| Compound | Symmetry | Case | Method | Remark | Result |
|---|---|---|---|---|---|
| orthorhombic Ba2AuCu intermetallic | Amm2, No. 38 | - | r2SCAN | - | formation enthalpy -0.39 eV atom⁻¹ |
| CaTc2O8 | P-3m1 | - | r2SCAN+rVV10 | - | Tc quadrupolar coupling constant CQ (absolute value) 13.3 MHz; highest-frequency Tc NQR line 2.22 MHz |
| Sc12Ni6Pt | Im-3 | - | r2SCAN | - | stiffness coefficient c11 118 GPa; stiffness coefficient c12 73.4 GPa; stiffness coefficient c44 23.1 GPa |
| monoclinic ordered Hf0.5Zr0.5S2 | P2/m, No. 10 | -0.8% biaxial strain in the (001) plane | rev-vdW-DF2 | - | atomic volume 22.0 Å³ per atom |
| rhombohedral Mn3Sn2V(PO4)6 | R3, No. 146 | - | r2SCAN+U | - | distance to the convex hull 114 meV atom⁻¹; calculated density 3.73 g/cm^3; formation energy per atom including spin-orbit coupling -2.278 eV atom⁻¹ |
| hexagonal ordered ScP0.5Sb0.5 | P6_3/mmc, No. 194 | - | LDA | - | elastic tensor component C33 145.9 GPa; elastic tensor component C44 82.18 GPa; VRH Poisson's ratio 0.301; longitudinal wave velocity of the polycrystalline aggregate 5.447 km s⁻¹; isotropic aggregate VS 2.906 km s⁻¹; Debye temperature from elastic constants 353.0 K |
| tetragonal Ca2AgGa6Sn intermetallic | P-4m2, No. 115 | - | r2SCAN | - | R at λ = 450 nm 61 %; R at λ = 550 nm 58 %; R at λ = 633 nm 57 %; R at λ = 650 nm 58 % |
| tetragonal Ni3Pt intermetallic | I4/mmm, No. 139 | - | r2SCAN | - | imaginary dielectric function ε2 (interband only) at 0.5 eV 108; imaginary dielectric function ε2 (interband only) at 0.75 eV 46; imaginary dielectric function ε2 (interband only) at 1 eV 39; imaginary dielectric function ε2 (interband only) at 1.25 eV 38; imaginary dielectric function ε2 (interband only) at 1.5 eV 33; imaginary dielectric function ε2 (interband only) at 2 eV 24 |
| rhombohedral ordered Hg0.5Cd0.5S | R3m, No. 160 | - | r2SCAN+rVV10 | - | calculated min. direct gap (incl. SOC) 0.46 eV |
| CsLiCdO2 | P3m1 | - | HSE06 | - | calculated Eg 2.55 eV |
| RbTmSnBr6 | P312 | - | r2SCAN+rVV10 | - | in-plane electron effective mass m*ab 1.4 m₀; electron mass parallel to the c-axis 1.6 m₀ |
| orthorhombic Y2AlGe3 (yttrium aluminum germanide) | Pnma, No. 62 | (101)-oriented surface, terminated by Y over Y and Ge | r2SCAN | - | surface energy per unit area 0.87 J m-2 |
| Cd(NH3)2B6O10N2H6 | Fdd2 | - | HSE06 | - | calculated Eg 6.14 eV |
| rhombohedral Ba4Ag2In intermetallic | R-3m, No. 166 | - | r2SCAN | - | magnetization 0.016 T; spin polarization P at the Fermi energy -11 % |
| hexagonal HfFe3B2 (hafnium iron boride) | P6/mmm, No. 191 | - | r2SCAN | - | local magnetic moment on Hf -0.26 Bohr magnetons; local magnetic moment on Fe 1.66 Bohr magnetons; local magnetic moment on B -0.12 Bohr magnetons |
| BeSnAsP | I212121 | Al on Be's site | r2SCAN with HSE06 band edges | - | (1+/0) level relative to the valence band maximum 1.35 eV; (1+/0) level's depth below the conduction band minimum 0.03 eV |
| pyrochlore Lu2Mn2O7 | - | - | r2SCAN with spin–orbit coupling | - | m_orb(Mn) for M ∥ a -0.017 Bohr magnetons |
| X1-Lu2SiO5 | - | substitutional C impurity at the O site, site 4e at 0.29 0.06 0.3 | r2SCAN with HSE06 band edges | - | (4+/3+) level relative to the valence band maximum 1.37 eV; (4+/3+) level's depth below the conduction band minimum 4.98 eV; (3+/2+) level relative to the valence band maximum 2.11 eV; (3+/2+) level's depth below the conduction band minimum 4.24 eV; (1−/2−) level relative to the valence band maximum 4.26 eV; (1−/2−) level's depth below the conduction band minimum 2.08 eV |
| α-NaNH2(001) | Fddd, No. 70 | terminated by Na over 2 H | r2SCAN | - | surface energy per unit area 0.23 J m-2 |
| Sn(SCN)2 | P-1 | - | r2SCAN+rVV10 | - | vib. free energy (50 K) 83 meV atom⁻¹; vib. free energy (100 K) 78 meV atom⁻¹; vib. free energy (200 K) 61 meV atom⁻¹; vib. free energy (298 K) 36 meV atom⁻¹; vib. free energy (600 K) -76 meV atom⁻¹; vib. free energy (1000 K) -277 meV atom⁻¹ |
| tetragonal Cu2InGaSe4 (copper indium gallium selenide) | I-4, No. 82 | - | HSE12s | - | calculated Eg 2.33 eV |
| a-O-Zr (33.3 at.% Zr, balance O) | - | substitutional Gd impurity at the Zr site | HSE06 | this method failed its lab check; a learned potential made the glass | σ of ε(0/-1) − E_VBM over sites 0.20 eV |
| a-Si-C (47 at.% C, balance Si, density 2.259 g/cm³) | - | - | r2SCAN+rVV10 | a learned potential made the glass | harmonic specific heat at 500 K 1.01 J/g·K; harmonic specific heat at 600 K 1.06 J/g·K |
| tetragonal LaSc4Ga5 intermetallic | P4/mmm, No. 123 | - | r2SCAN | - | calculated density 5.499 g/cm^3; average nearest-neighbor distance ⟨dNN⟩ 2.937 Å; lattice parameter a 3.439 Å; unit-cell edge length c 17.04 Å; ⟨dNN⟩ (La site, 12-fold coordination) 3.301 Å |